Calculated properties

Calculations on the (0 0 1) La3Co2Al3 surface (C2/m) (La termination above Co) with r²SCAN yield a vacuum work function of 2.25 eV. With r²SCAN, we obtain for Si(110) with a V5Si3 overlayer, with H segregated at the interface an areal energy density of the interface of 1.58 J/m². Calculations on RbTl2UBr6 (R3) with r²SCAN+U yield a shortest U–Br distance of 2.93 angstrom, a shortest Tl–Br distance of 3.29 angstrom and a shortest Rb–Br distance of 3.36 angstrom. Calculations on triiron aluminide (Fm-3m) with r²SCAN+DMFT at 600 K with a fixed double counting, paramagnetic yield a gap in the paramagnetic DMFT spectral function of 0.0 eV, a maximum instantaneous local moment along a single axis (DMFT) of 2.55 Bohr magnetons and a largest long-lived local moment along one axis in paramagnetic DMFT of 2.21 Bohr magnetons. Experimentally, it has a band gap of 0 eV (metallic, no gap). With r²SCAN, we obtain for LiLa2VO6 (P-1) (at 300 K) a phonon frequency below which 50% of the heat is carried of 60 cm^-1 and a phonon frequency below which 90% of the heat is carried of 324 cm^-1. With r²SCAN, we obtain for Cs2TlHg2F7 (I4/mmm) a calculated band gap of 2.34 eV. Calculations on orthorhombic indium orthovanadate (-0.8% uniaxial strain along [100]) with PET-OMat-S+D3(BJ) (machine-learned potential) yield a total energy per atom referenced to zero strain of 0.403 meV per atom and a uniaxial stress (+ tensile, − compressive) of -1.112 GPa. With HSE06 + spin-orbit coupling, we obtain for the AlAs0.5625P0.4375/GaAs0.1875P0.8125 interface, pseudomorphic on GaP(001) a conduction band offset Ec(GaAs0.1875P0.8125) − Ec(AlAs0.5625P0.4375) of 0.552 eV, a valence band offset Ev(AlAs0.5625P0.4375) − Ev(GaAs0.1875P0.8125) of -0.315 eV, a calculated band gap Eg of AlAs0.5625P0.4375 of 1.806 eV and a calculated band gap Eg of GaAs0.1875P0.8125 of 2.042 eV. Calculations on BaSrMnUO6 (P2_1) (temperature: 300) with Boltzmann equation in PET-OMat, on a structure that the potential relaxed and DFT didn't yield a coherence fraction κC/κL at 300 K (MLIP, BTE) of 23.83 %, a MLIP-BTE ratio of four-phonon to total scattering for heat-conducting modes at T = 300 K of 8.8 %, a thermal-conductivity-weighted median phonon mean free path at 300 K from the BTE with a machine-learning interatomic potential of 10.6 nm, a 300 K lattice thermal conductivity (LTC) along a from the Peierls–Boltzmann equation using a machine-learned potential of 1.92 W/mK, a MLIP-based phonon thermal conductivity in the b direction at 300 K from Boltzmann transport theory of 1.89 W/mK and a κL along c at 300 K (MLIP-BTE) of 1.65 W/mK. With r²SCAN, we obtain for PdZn2In (P6_3/mmc) a bare plasma frequency ωpl of 6.69 eV, a r.m.s. Fermi speed of 11.1 ×10⁵ m/s, a product of resistivity and mean free path of 12.7 ×10⁻¹⁶ Ω m², a lowest plasma frequency ωp of 5.30 eV, a highest plasma frequency ωp in any direction of 7.29 eV and a best-axis ρλ of 11.1 ×10⁻¹⁶ Ω m². With r²SCAN, we obtain for TaMo3 (Cmcm) a mass per unit volume of 12.06 g cm⁻³, an average distance from each atom to its closest neighbor of 2.749 angstrom, a lattice parameter a of 6.371 angstrom, a b-axis lattice constant of 9.000 angstrom, a cell length c of 4.502 angstrom and an average nearest-neighbor distance at the 8-coordinate Mo site of 2.755 angstrom. With r²SCAN+rVV10, we obtain for a-(SiO2)0.92(ZrO2)0.08 (remark: a learned potential made the glass) a dens. of 2.44 g cm⁻³.